{"compound": "Ac2O(CN2)2", "space_group": "C2/c, monoclinic", "method": "HSE06", "calculated minimum vertical gap between the valence and conduction bands [eV]": 5.10, "calculated E_g^SOC [eV]": 4.77, "calculated minimum vertical band gap in the presence of SOC [eV]": 5.06}
{"compound": "Bi3Al5S12", "space_group": "Ia-3d", "method": "r2SCAN", "phonon free energy at 50 K [meV atom⁻¹]": 42, "phonon free energy at 100 K [meV atom⁻¹]": 38, "phonon free energy at 200 K [meV atom⁻¹]": 22, "phonon free energy at 298 K [meV atom⁻¹]": -3, "phonon free energy at 600 K [meV atom⁻¹]": -123, "phonon free energy at 1000 K [meV atom⁻¹]": -339}
{"compound": "YPd3", "space_group": "P6_3/mmc, hexagonal", "method": "r2SCAN", "Y 4d orbital occupancy per atom": 1.9, "normalized first moment of the occupied Y 4d projected density of states about E_F [eV]": -2.72, "Pd 4d orbital occupancy per atom": 9.4, "normalized first moment of the occupied Pd 4d projected density of states about E_F [eV]": -2.63}
{"compound": "P2Te2SeS", "space_group": "P-1, triclinic", "method": "rev-vdW-DF2", "speed of sound (shear waves, polycrystal) [km/s]": 1.656, "elastic Debye temperature θ_D [K]": 182.0}
{"compound": "Cu3Mo2O9", "space_group": "Pnma", "method": "r²SCAN+U+rVV10", "formation energy from the elements [eV per atom]": -1.42}
{"compound": "K3Lu3Se4S2", "space_group": "C2/m, monoclinic", "method": "CAM-B3LYP", "speed of sound (shear waves, polycrystal) [km/s]": 2.254, "elastic Debye temperature θ_D [K]": 245.9}
{"compound": "La6Mg5Al", "space_group": "Cmmm, orthorhombic", "method": "r2SCAN", "real part of the dielectric constant at a wavelength of 633 nm": -8.2, "ε_2 at 633 nm": 21}
{"compound": "Y2ScN3", "space_group": "P-3m1, trigonal", "system": "hole carriers", "method": "HSE06+SOC", "peak relaxation-time-normalized power factor at 300 K with S at least 100 μV K⁻¹ in absolute value [×10¹⁰ W/(m K² s)]": 9.7}
{"compound": "Ca2SnTe3", "space_group": "P-3m1", "method": "r²SCAN+rVV10", "magnetization M [μB/atom]": 0.00}
{"compound": "zinc-blende GaAs", "space_group": "F-43m", "system": "As on Ga's site next to Ga on As's site", "method": "HSE06", "binding energy for (As_Ga–Ga_As)[+] from As_Ga[2+] + Ga_As[-] (isolated defects minus complex) [eV]": 1.92, "binding energy for (As_Ga–Ga_As)[0] from As_Ga[+] + Ga_As[-] (isolated defects minus complex) [eV]": 2.26, "binding energy for (As_Ga–Ga_As)[2-] from As_Ga[0] + Ga_As[2-] (isolated defects minus complex) [eV]": 1.62}
{"compound": "Rb5Au2OCl", "space_group": "Immm, orthorhombic", "method": "r²SCAN+rVV10", "electron band mass [m_0]": 0.84}
{"compound": "LiCuSi", "space_group": "Pnma", "method": "PBEsol", "atomic volume [Å³/atom]": 13.8}
{"compound": "CrB-type YGe", "method": "r2SCAN", "unscreened intraband plasma energy [eV]": 3.86, "smallest principal Drude plasma energy ħω_p [eV]": 1.99, "lowest plasmon excitation energy [eV]": 15.13, "solar absorptance α_s (opaque) [%]": 52, "VLT (10 nm film) [%]": 31, "spectral width of the hyperbolic regime [eV]": 0.46}
{"compound": "T′-lanthanum cuprate", "space_group": "I4/mmm, tetragonal", "experiment": "La2CuO4 (Cmce): bulk modulus 113 GPa (single crystal, 297 K, from the measured stiffnesses, resonant ultrasound)", "method": "r2SCAN", "incompressibility [GPa]": 139}
{"compound": "KMgBO3", "space_group": "C2/c, monoclinic", "method": "SevenNet-0 (machine-learned potential)", "remark": "without LO-TO splitting", "top zone-centre optical mode [1/cm]": 1249}
{"compound": "ferrous sulfite", "space_group": "R-3, rhombohedral", "method": "r²SCAN+U shifted to the HSE06 gap", "zero-frequency electronic refractive index": 1.84, "ε_inf": 3.39, "n at 589 nm": 1.87, "birefringence Δn at long wavelengths": 0.002, "refractive-index anisotropy at 589 nm": 0.001, "constringence": 36}